First-principles data

1. RbGd2CuS4 in Cmcm, (100) surface, ending in RbGd2CuS4 over RbGd2CuS4: r2SCAN meta-GGA empty surface states below conduction bottom 0.10 eV, tensile surface stress averaged over directions 0.3 N/m